Computed values

Formula	Space group	System	Theory	Remark	Result
InGaS2	-	sheet	PBEsol	doubtful	electron affinity 4.46 eV
Mg2TiS4	Cmm2	-	HSE06	-	theoretical direct gap E<sub>g</sub>^dir 1.85 eV; mass density 2.76 g cm⁻³
Sr2PdZnSb2	#187	-	r2SCAN+rVV10	-	volume per atom 27.2 A^3/atom
ThRu<sub>2</sub>SiC	Cmcm	-	PBEsol	-	volume per atom 15.5 A^3/atom
L12 La3In	Pm-3m	-	r2SCAN+rVV10	-	formation enthalpy -0.39 eV atom⁻¹
BAl<sub>2</sub>As<sub>3</sub>	P3m1	-	GW (G0W0@PBE)	-	theoretical band gap 1.05 eV
LuScO<sub>3</sub>	Ibca	-	HSE06	-	volume per atom 12.9 A^3/atom
CsAu<sub>3</sub>	I4<sub>1</sub>22	-	r2SCAN	-	mass density 7.63 g cm⁻³; cohesion energy 2.86 eV atom⁻¹; Fermi-level density of states 0.215 per eV per atom